Simulation summary

Compound  Space group  Case  Theory  Remark  Result
CsCl-type RuGa  -  (111) surface plane, terminated by a half layer of Ru, with Ga beneath  r2SCAN  -  surface energy σ 2.23 J/m2
Mg2Mn3O8  R-3m  -  HSE06  the magnetic order is undecided  net spin moment 0.69 Bohr magnetons per atom
SrCaGeO4  Cmcm  -  DD-r²SCANH  -  theoretical VBM–CBM gap 5.86 eV
C17H12Mn2O5  Pmn21  -  r²SCAN+rVV10 shifted to the HSE06 gap  -  refractive index along the a axis at 589 nm 2.02; refractive index n along [010] at λ = 589 nm 2.10; refractive index for 589 nm light polarised parallel to the c-axis 2.17
Ag3VS4  Pmn21  -  HSE06  -  high-frequency dielectric constant 8.29; optical refractive index 2.88; birefringence 0.128; reflectance R (hν < Eg) 0.235; electronic polarisability 29.9 Å³ per formula unit
Zr6GaP2  P-62m  +3% biaxial strain parallel to (0001)  r2SCAN  -  εzz (z normal to the (0001) plane) -2.477 %
MnPt7Sb2  I4/mmm  -  r2SCAN  -  avg. Bader vol. (Mn) 9.7 Å³; avg. Bader vol. (Pt) 19.0 Å³; avg. Bader vol. (Sb) 16.8 Å³
InB2P2Sb  P3m1  -  PET-OMat-S (machine-learned potential)  without LO-TO splitting  top zone-centre optical mode 704 cm-1
Sr2PtInO6  P2_1/c  -  HSE06  -  maximum absolute local magnetic moment on Pt (atomic-sphere integration) 0.38 μ_B
AgC2Se2O6F6  P-1  -  SCAN+rVV10  -  DOS near EF (about ±0.4 eV) 0.156 states/eV per atom
Mg2TaAl5  I4/mmm  -  r2SCAN  -  bulk modulus B 92 GPa
La3Ag2In  P-3m1  -  r2SCAN  -  magnetisation μ0M 0.027 T; spin polarisation at the Fermi level 28 %